Task: estimate the r²SCAN result for Ca4InAl (No. 15).
Answer: mean Bader basin volume V_Bader of Ca 18.9 Å³, mean Bader basin volume V_Bader of In 72.9 Å³ and mean Bader basin volume V_Bader of Al 45.4 Å³

Task: estimate the r2SCAN+rVV10 result for P-62m TaN(11-20) on Pm-3m ZrIr3(100).
Answer: shortest nearest-neighbour distance across the interface 2.02 Å

Q: What does r²SCAN give for NaTlHgF6 (No. 102)?
A: The electron occupation of the 2p subshell per fluorine atom is 5.7 and the occupied F 2p band centre relative to the VBM is -2.13 eV.

Task: estimate the r²SCAN result for Hf3TiN (No. 221).
Answer: wavelength of the dip in R(λ) 430 nm and reflectance at the dip 41 %

Q: What does PET-OMat-S (machine-learned potential) give for Sr2FeAuP2 (No. 187) (remark: not the ground state; without LO-TO splitting)?
A: The maximum zone-center phonon frequency (no LO-TO splitting) is 278 cm^-1.

Task: estimate the LAK result for LiCaP (Imm2).
Answer: magnetic moment per atom 0.00 Bohr magnetons per atom

Task: estimate the r²SCAN result for monoclinic CoAs2.
Answer: mean Bader basin volume V_Bader of Co 11.0 Å³ and mean Bader basin volume V_Bader of As 17.5 Å³

Task: estimate the r²SCAN result for TaAlB4 (No. 191).
Answer: C_abs/V of a small sphere in water (400–700 nm) 11 μm²/μm³ and C_abs/V of a small sphere in water (700–1350 nm) 4.9 μm²/μm³